Simulation summary

Pt3CoCu6Al2 in Cm was studied in HSE06 hybrid DFT, where its unit cell volume (24 atoms) equals 315.8 Å³ and its volume per atom equals 13.16 Å³.

Li3MgRu4Zn4 in Cm was studied in SevenNet-l3i5 (machine-learned potential), where its unit-cell volume equals 317.4 Å³ and its number of atoms in the cell equals 24.

Li2YS3 in P-1 was studied in r2SCAN meta-GGA, where its volume of the conventional unit cell (12 atoms) equals 237.8 Å³.

Within MACE-MPA-0 (machine-learned potential), U2N2S in P-3m1 is found to have a volume of the conventional unit cell (Z = 1) of 81.54 Å³ and a volume per atom of 16.31 Å³.

Cr2MoS2Se4 in P3m1 was studied in rVV10, where its unit cell volume (9 atoms) equals 177.8 Å³ and its volume per atom equals 19.76 Å³.

MgRu in P4/nmm was studied in r2SCAN meta-GGA, where its unit cell volume (Z = 2) equals 66.00 Å³.

Within GGA-PBEsol, Y2FeAl5Ga in I4mm is found to have a unit cell volume of 319.5 Å³ and a number of atoms in the cell of 18.

Within r2SCAN meta-GGA, CaTiN2 in P2/c is found to have a volume of the unit cell of 93.68 Å³ and a number of atoms in the cell of 8.

Within r2SCAN meta-GGA, LaPb2BiO6 in R-3 is found to have a volume of the unit cell (hexagonal axes) of 498.9 Å³ and a number of formula units Z of 3.

Within GGA-PBEsol, AlSc4InN6 in C2/m is found to have a cell volume V (Z = 2) of 263.5 Å³.

Pd8Ga in I4/mmm was studied in HSE06 hybrid DFT, where its cell volume V equals 266.0 Å³ and its number of formula units Z equals 2.

Within r2SCAN meta-GGA, YO(OH) in Pmn2_1 is found to have a cell volume of 86.64 Å³ and a number of atoms in the cell of 8.

CoNiGeSi in Pmc2_1 was studied in PET-OMat-S (machine-learned potential), where its volume of the unit cell equals 101.5 Å³, its number of atoms in the cell equals 8 and its volume per atom equals 12.69 Å³.

AlSnS2 in I4/mcm was studied in r2SCAN meta-GGA, where its unit cell volume (Z = 4) equals 381.6 Å³.

C11H16Cl2N2O2Zn in P-1 was studied in r²SCAN+rVV10, where its conventional cell volume (68 atoms) equals 643.3 Å³.

Within r2SCAN meta-GGA, TiTaC2 in I4_1/amd is found to have a unit cell volume (Z = 4) of 170.4 Å³.

CoCrP2 in Pmc2_1 was studied in MACE-MPA-0 (machine-learned potential), where its unit cell volume (8 atoms) equals 94.88 Å³ and its volume per atom equals 11.86 Å³.

Au2CuIn in P4/mmm was studied in PET-OMAD-S (machine-learned potential), where its volume of the unit cell equals 66.77 Å³, its number of formula units Z equals 1 and its volume per atom equals 16.69 Å³.

Within r²SCAN+rVV10, NaAlP8 in P-1 is found to have a unit-cell volume of 193.8 Å³ and a number of atoms in the cell of 10.

ZrTi2O5 in C2/m was studied in r²SCAN+U, where its unit cell volume equals 392.6 Å³ and its number of formula units Z equals 4.

La2NiCuZn4 in Amm2 was studied in GGA-PBE, where its conventional cell volume equals 306.7 Å³ and its number of formula units Z equals 2.

SrCd3B8O16 in P6_3 was studied in r2SCAN meta-GGA, where its unit cell volume equals 500.6 Å³ and its number of atoms in the cell equals 56.

wurtzite GaSb in P6_3mc was studied in GGA-PBE, where its unit-cell volume equals 119.9 Å³ and its number of atoms in the cell equals 4.

Within DFT-LDA, VOCl in Pmmn (remark: doubtful: it relaxed to a cell whose proportions differ from the given one's by over 8%) is found to have a conventional cell volume of 90.16 Å³ and a number of atoms in the cell of 6.